formula & space group & method & result \\
\hline
kyawthuite (BiSbO4) & C2/c & r2SCAN & mean on-site force constant Φ_ii of Bi 215 N/m; mean on-site force constant Φ_ii of Sb 538 N/m; mean on-site force constant Φ_ii of O 217 N/m \\
LaZr4N5 & I4/m & r2SCAN & calculated E_g 0.00 eV \\